First-principles data

ordered ZnTe0.25Se0.75 (P-43m, No. 215) by r2SCAN+rVV10 -> elastic constant (C11) 86.5 GPa, elastic constant (C12) 51.4 GPa, elastic constant (C44) 38.9 GPa
Nb2O15P4 (P21, No. 4) by r²SCAN -> elastic constant (C11) 149 GPa, elastic constant (C12) 26.6 GPa, elastic constant (C13) 17.7 GPa, elastic constant (C22) 54.7 GPa, elastic constant (C23) 26.3 GPa, elastic constant (C33) 47.6 GPa
Hf3Mo2Zn (Cmmm) by r²SCAN -> elastic constant (C11) 205 GPa, elastic constant (C12) 94.9 GPa, elastic constant (C13) 108 GPa, elastic constant (C22) 230 GPa, elastic constant (C23) 119 GPa, elastic constant (C33) 232 GPa
Rh3Si2Y (P6/mmm, No. 191) by r²SCAN -> elastic constant (C11) 328 GPa, elastic constant (C12) 86.3 GPa, elastic constant (C13) 129 GPa, elastic constant (C33) 389 GPa, elastic constant (C44) 99.4 GPa